Computed values

According to r²SCAN+D3(BJ)-ATM, Sr5CaGeO8 in Immm has a one-third of the trace of the high-frequency dielectric tensor of 3.419 and a static refractive index n(0) averaged over directions of 1.849.
At the HLE16 level, FrLuS2 in P63/mmc shows a one-third of the trace of the high-frequency dielectric tensor of 4.066, a static refractive index n(0) averaged over directions of 2.017 and a birefringence n_∥ − n_⊥ relative to the optic axis of -0.078.
At the PBEsol level, CaPbF6 in R-3 shows a one-third of the trace of the high-frequency dielectric tensor of 2.981, a static refractive index n(0) averaged over directions of 1.727 and a birefringence n_∥ − n_⊥ relative to the optic axis of 0.112.
At the PBEsol level, ordered Al0.75In0.25O in Amm2 shows a one-third of the trace of the high-frequency dielectric tensor of 4.615 and a static refractive index n(0) averaged over directions of 2.148.
At the PBEsol level, CsAgCdS2 in I-4m2 (remark: doubtful) shows a one-third of the trace of the high-frequency dielectric tensor of 5.954 and a static refractive index n(0) averaged over directions of 2.440.
According to PBEsol, K2HfCl2I4 in C2/m (uniaxially strained by +1.2% along [001]) has a one-third of the trace of the high-frequency dielectric tensor of 3.977 and a static refractive index n(0) averaged over directions of 1.994.
At the EV93 level, LiNbRhTl in F-43m (remark: doubtful) shows a one-third of the trace of the high-frequency dielectric tensor of 27.76 and a static refractive index n(0) averaged over directions of 5.269.
According to LDA, Be4SeO3 in P-43m (remark: doubtful) has a one-third of the trace of the high-frequency dielectric tensor of 4.207 and a static refractive index n(0) averaged over directions of 2.051.
At the r²SCAN+D3(BJ)-ATM level, Mg2Sn2GeO8 in C2 shows a one-third of the trace of the high-frequency dielectric tensor of 3.407 and a static refractive index n(0) averaged over directions of 1.846.
At the r²SCAN level, ordered Cs0.5Rb0.5Br in P-6m2 shows a one-third of the trace of the high-frequency dielectric tensor of 2.446, a static refractive index n(0) averaged over directions of 1.564 and a birefringence n_∥ − n_⊥ relative to the optic axis of 0.031.
According to PBEsol, Hf2GeN4 in I-42d has a one-third of the trace of the high-frequency dielectric tensor of 7.787, a static refractive index n(0) averaged over directions of 2.791 and a birefringence n_∥ − n_⊥ relative to the optic axis of 0.115.
At the AK13 level, K2NiF4-type rubidium tetrafluorozincate shows a one-third of the trace of the high-frequency dielectric tensor of 2.043, a static refractive index n(0) averaged over directions of 1.429 and a birefringence n_∥ − n_⊥ relative to the optic axis of -0.007.
According to r²SCAN+D3(BJ)-ATM, NaZr2N3 in P-3m1 has a one-third of the trace of the high-frequency dielectric tensor of 7.304, a static refractive index n(0) averaged over directions of 2.703 and a birefringence n_∥ − n_⊥ relative to the optic axis of -0.776.
According to PBEsol, Cd2GeO4 in C2/m (remark: doubtful) has a one-third of the trace of the high-frequency dielectric tensor of 6.096 and a static refractive index n(0) averaged over directions of 2.469.
At the PBEsol level, In4TeS3 in Pm (remark: doubtful) shows a one-third of the trace of the high-frequency dielectric tensor of 12.87 and a static refractive index n(0) averaged over directions of 3.587.
According to r²SCAN+D3(BJ)-ATM, CsRbGeBr4 in I4mm (under biaxial strain of -1% in the (110) plane) (remark: doubtful) has a one-third of the trace of the high-frequency dielectric tensor of 4.789 and a static refractive index n(0) averaged over directions of 2.188.
At the PBEsol level, ordered K1.5Rb0.5GeAs2 in Cm (remark: doubtful) shows a one-third of the trace of the high-frequency dielectric tensor of 7.192 and a static refractive index n(0) averaged over directions of 2.682.
According to PBEsol, ordered Mg0.75Cd0.25Te0.75S0.25 in R3m has a one-third of the trace of the high-frequency dielectric tensor of 5.997, a static refractive index n(0) averaged over directions of 2.449 and a birefringence n_∥ − n_⊥ relative to the optic axis of -0.051.
According to PBEsol, Sr2MgN6C6O6 in R-3 has a one-third of the trace of the high-frequency dielectric tensor of 3.468, a static refractive index n(0) averaged over directions of 1.862 and a birefringence n_∥ − n_⊥ relative to the optic axis of -0.327.
At the r²SCAN level, CsPbGaCl6 in P312 (keeping the CsPbInCl6 lattice) shows a one-third of the trace of the high-frequency dielectric tensor of 2.676, a static refractive index n(0) averaged over directions of 1.636 and a birefringence n_∥ − n_⊥ relative to the optic axis of -0.171.
At the AK13 level, Cu2CdSiS3Se in Cm shows a one-third of the trace of the high-frequency dielectric tensor of 6.328 and a static refractive index n(0) averaged over directions of 2.516.
According to PBEsol, Rb2PdF3I in Amm2 (remark: doubtful) has a one-third of the trace of the high-frequency dielectric tensor of 3.339 and a static refractive index n(0) averaged over directions of 1.827.
At the PBEsol level, Pb2Sn2CdTe5 in P3m1 (remark: doubtful) shows a one-third of the trace of the high-frequency dielectric tensor of 24.72 and a static refractive index n(0) averaged over directions of 4.972.
At the PBEsol level, ScAsSe3 in P21/m (remark: doubtful) shows a one-third of the trace of the high-frequency dielectric tensor of 15.41, an isotropic average of the lattice thermal conductivity tensor at room temperature of 2.060 W m-1 K-1, an average lattice thermal conductivity of the isotopically pure crystal at room temperature of 2.068 W m-1 K-1 and a static refractive index n(0) averaged over directions of 3.926.
At the r²SCAN level, ordered Ag2AuTa0.5Nb0.5Se2S2 in Pmm2 shows a one-third of the trace of the high-frequency dielectric tensor of 5.477 and a static refractive index n(0) averaged over directions of 2.340.
According to PBEsol, ordered Cd0.5Zn0.5Sn0.5Ge0.5Se2 in Pm (remark: doubtful) has a one-third of the trace of the high-frequency dielectric tensor of 13.01 and a static refractive index n(0) averaged over directions of 3.607.
According to r²SCAN, BaMgTe2 in Cm has a one-third of the trace of the high-frequency dielectric tensor of 6.618 and a static refractive index n(0) averaged over directions of 2.573.
At the r²SCAN+D3(BJ) level, KSr2O6I in R-3 (under biaxial strain of +0.75% in the (11-20) plane) shows a one-third of the trace of the high-frequency dielectric tensor of 3.067 and a static refractive index n(0) averaged over directions of 1.751.
According to r²SCAN, NH4At in Imm2 (-2% biaxial strain in the (001) plane) has a one-third of the trace of the high-frequency dielectric tensor of 3.122 and a static refractive index n(0) averaged over directions of 1.767.
According to PBEsol, RbCdSbBr3Cl3 in P1 has a one-third of the trace of the high-frequency dielectric tensor of 3.486 and a static refractive index n(0) averaged over directions of 1.867.
According to PBEsol, MgCdZn4Se4STe in P1 has a one-third of the trace of the high-frequency dielectric tensor of 6.894 and a static refractive index n(0) averaged over directions of 2.626.
At the r²SCAN level, BeCdSi2P4 in I-4 shows a one-third of the trace of the high-frequency dielectric tensor of 9.375 and a static refractive index n(0) averaged over directions of 3.062.